DFT results

LiSbO3 (C2/m) / HSE06 / cell volume V (20 atoms): 232.6 Å³ / volume per atom: 11.63 Å³